Calculated properties

PET-MAD-S 1.6 (machine-learned potential) run on Sr₂PbAl₃Ge₃H₃ (R3, no. 146) finished: unit cell volume (hexagonal axes, 36 atoms) = 708.0 Å³